r²SCAN with HSE06 band edges predicts that the point defect V_O in TeSeO4 (space group Cc) (site 4a at 0.5 0.25 0.82) has a 0–0 transition energy for electron capture starting from charge state +1 of 2.47 eV, a lattice relaxation energy for electron capture by the +1 charge state of 1.11 eV, a ⟨ħω⟩ (e⁻ capture, initial q = +1) of 62 meV, a classical electron capture barrier ΔE_b (initial charge +1) of 0.42 eV, a luminescence band maximum for radiative capture of an electron by the defect with charge +1 of 1.36 eV and a PL band width W(300 K) for electron capture by the +1 state of 0.68 eV. DFT-r2SCAN gives silver monoxide (AgO) (space group P21/c) (at 600 K) an ω at 50% κ_ph accumulation (100 nm grains) of 90 1/cm and an ω at 90% κ_ph accumulation (100 nm grains) of 280 1/cm.